ZnHg₂Br₆ (C2/c) by r²SCAN+rVV10 => E above hull 34 meV atom⁻¹, cohesive energy 2.00 eV per atom, mass per unit volume 5.64 g/cm³, formation energy per atom including spin-orbit coupling -0.661 eV per atom